Calculations on Cu<sub>7</sub>Pt<sub>4</sub> (No. 2) with r²SCAN yield a total spin moment per formula unit of 0.00 μB. Calculations on HfS<sub>2</sub>Te<sub>4</sub>W<sub>2</sub> (No. 6) with r²SCAN yield a total magnetic moment of 0.00 μB per formula unit. Calculations on K<sub>4</sub>O<sub>5</sub>Ru (No. 5) with r²SCAN yield a total magnetic moment of 0.00 μB/formula unit. Calculations on Ca<sub>2</sub>Si<sub>3</sub>Zn (No. 187) with r²SCAN yield a total magnetic moment of 0.00 μB per formula unit. With r²SCAN, we obtain for CuAu3 (Pmmn) a total spin moment per formula unit of 0.00 μB. With r²SCAN, we obtain for BiScO<sub>3</sub> (bismuth scandate) (No. 62) a magnetic moment per formula unit of 0.00 μB. With r2SCAN+rVV10, we obtain for Tl2PbHgF6 (R3) a magnetic moment of 0.00 μB per formula unit. With r2SCAN+rVV10, we obtain for As<sub>2</sub>Ba<sub>8</sub>S<sub>5</sub> (No. 139) a total magnetic moment of 0.00 μB/formula unit. Calculations on Zr2NiAs2 (P63/mmc) with r2SCAN+rVV10 yield a magnetic moment of 0.00 μB/formula unit. With r²SCAN, we obtain for BBrMg<sub>2</sub>N<sub>2</sub> (No. 187) a total spin moment of 0.00 μB per formula unit. Calculations on FeTe (iron telluride) (No. 194) with PBE (remark: not the ground state) yield a net moment per formula unit of 0.00 μB. With r²SCAN, we obtain for CsVI6 (C2/m) (remark: doubtful: it relaxed to a cell whose proportions differ from the given one's by over 8%; another spin order may be lower) a magnetic moment of 2.27 μB/formula unit. Calculations on Lu<sub>2</sub>O<sub>3</sub> (lutetium oxide) (No. 12) with r²SCAN yield a net magnetic moment of 0.00 μB/formula unit. With PBEsol, we obtain for AlCo<sub>8</sub>Ta<sub>2</sub>Ti (No. 156) (remark: another spin order may be lower) a total spin moment per formula unit of 3.21 μB. With r2SCAN+U, we obtain for orthorhombic copper(II) tantalate (remark: the magnetic order is undecided) a magnetic moment of 0.00 μB per formula unit. Calculations on C<sub>2</sub>NZr<sub>6</sub> (No. 136) with r²SCAN yield a magnetic moment per formula unit of 0.00 μB. Calculations on Pb3HfMn2O9 (P-3m1) with LDA+U yield a magnetic moment of 0.00 μB/formula unit. Calculations on BiMn<sub>3</sub>Sb<sub>2</sub> (No. 166) with r²SCAN yield a total spin moment per formula unit of 11.84 μB. Calculations on GeTa2O7 (Cm) with r2SCAN+rVV10 yield a total spin moment of 0.00 μB/formula unit. With r²SCAN, we obtain for AlBiO<sub>6</sub>Te (No. 188) a net moment per formula unit of 0.00 μB. Calculations on AuMnZn<sub>6</sub> (No. 123) with r²SCAN yield a total magnetic moment of 3.53 μB/formula unit. With r²SCAN, we obtain for PdSiS (Pca21) a net magnetic moment of 0.00 μB per formula unit. With r2SCAN+rVV10, we obtain for GaSnO2 (Pna21) a total spin moment of 0.00 μB/formula unit. With r2SCAN+rVV10, we obtain for Br<sub>4</sub>MoO (No. 79) a magnetic moment of 0.00 μB/formula unit. With r2SCAN+rVV10, we obtain for Br<sub>7</sub>H<sub>18</sub>N<sub>6</sub>Ru<sub>2</sub>Zn (No. 11) a net magnetic moment of 1.00 μB/formula unit. With r²SCAN, we obtain for Ag<sub>6</sub>AlTi (No. 25) (remark: another spin order may be lower) a magnetic moment per formula unit of 0.85 μB. With r²SCAN, we obtain for Y6Ni2Pt (Immm) a net moment of 0.00 μB/formula unit. Calculations on SrP<sub>2</sub>O<sub>6</sub> (strontium metaphosphate) (No. 43) with HSE06 yield a magnetic moment per formula unit of 0.00 μB. Calculations on GaO<sub>6</sub>Sc<sub>3</sub> (No. 148) with r²SCAN yield a total magnetic moment of 0.00 μB per formula unit. Calculations on CuRb<sub>2</sub>Se<sub>2</sub>Te<sub>2</sub>V (No. 15) with PBEsol yield a total magnetic moment per formula unit of 0.00 μB. With r2SCAN+rVV10, we obtain for F<sub>5</sub>KOU (No. 107) a net magnetic moment of 0.00 μB per formula unit. With r²SCAN, we obtain for AlC<sub>2</sub>Cr<sub>2</sub>Mo (No. 194) (remark: another spin order may be lower) a total magnetic moment of 3.84 μB per formula unit.